DFT results

## CsAgZn12Al2 (P-62m)
r2SCAN+rVV10 results
total magnetic moment per formula unit: 0.00 μB